First-principles data

We ran r2SCAN+rVV10 on the thallium lead indium bromide TlPbInBr$_{6}$ in P$\bar{3}$1c, #163 and found that its mean Bader basin volume V$_{Bader}$ of Tl is 32.9 Å3, its mean Bader basin volume V$_{Bader}$ of Pb is 25.8 Å3, its mean Bader basin volume V$_{Bader}$ of In is 15.3 Å3 and its mean Bader basin volume V$_{Bader}$ of Br is 40.1 Å3.
When the Zr-Ta-Nb compound ZrTaNb$_{2}$ in P4/mmm, #123 is calculated with r2SCAN, the mean Bader basin volume V$_{Bader}$ of Zr is 17.5 Å3, the mean Bader basin volume V$_{Bader}$ of Ta is 19.2 Å3 and the mean Bader basin volume V$_{Bader}$ of Nb is 20.1 Å3.
We ran r2SCAN on Sc4Co2RuGa in R-3m and found that its mean Bader basin volume V$_{Bader}$ of Sc is 10.9 Å3, its mean Bader basin volume V$_{Bader}$ of Co is 20.2 Å3, its mean Bader basin volume V$_{Bader}$ of Ru is 25.7 Å3 and its mean Bader basin volume V$_{Bader}$ of Ga is 24.2 Å3.
When the lithium tantalum oxide LiTa$_{3}$O$_{8}$ in Pmma, #51 is calculated with r2SCAN, the mean Bader basin volume V$_{Bader}$ of Li is 3.6 Å3, the mean Bader basin volume V$_{Bader}$ of Ta is 9.1 Å3 and the mean Bader basin volume V$_{Bader}$ of O is 14.5 Å3.
When the barium palladium tin sulfide BaPd$_{2}$SnS$_{4}$ in C2, #5 is calculated with r2SCAN, the mean Bader basin volume V$_{Bader}$ of Ba is 26.9 Å3, the mean Bader basin volume V$_{Bader}$ of Pd is 19.5 Å3, the mean Bader basin volume V$_{Bader}$ of Sn is 16.7 Å3 and the mean Bader basin volume V$_{Bader}$ of S is 25.4 Å3.
When dysprosium manganite in P6$_{3}$cm, #185 is calculated with r2SCAN+U, the mean Bader basin volume V$_{Bader}$ of Dy is 12.9 Å3, the mean Bader basin volume V$_{Bader}$ of Mn is 9.3 Å3 and the mean Bader basin volume V$_{Bader}$ of O is 13.3 Å3.
When the Fe-Co-Rh compound Fe$_{2}$CoRh$_{9}$ in P4/mmm, #123 is calculated with r2SCAN, the mean Bader basin volume V$_{Bader}$ of Fe is 9.9 Å3, the mean Bader basin volume V$_{Bader}$ of Co is 10.1 Å3 and the mean Bader basin volume V$_{Bader}$ of Rh is 14.6 Å3.
We ran r2SCAN on the Er-Cu-Pb compound ErCuPb in P6$_{3}$mc, #186 and found that its mean Bader basin volume V$_{Bader}$ of Er is 17.0 Å3, its mean Bader basin volume V$_{Bader}$ of Cu is 18.0 Å3 and its mean Bader basin volume V$_{Bader}$ of Pb is 30.3 Å3.